* PdTe2 (P-3m1), -1% uniaxial strain along [11-20]: rev-vdW-DF2 lowest optical phonon frequency at Γ (imaginary shown as negative) 78.09 1/cm
* double perovskite Ba<sub>2</sub>NiMoO<sub>6</sub> (Fm-3m), T = 300 K: r2SCAN+U κ<sub>lat</sub> 6.6 W/m·K, phonon thermal conductivity of the isotopically pure crystal 6.7 W/m·K, κ<sub>lat</sub> (grain size 100 nm) 4.5 W/m·K, thermal diffusivity of the lattice 2.6 mm²/s, ρc_v 2.55 MJ/(m³ K), heat-capacity-weighted anharmonic phonon linewidth as a percentage of frequency 1.5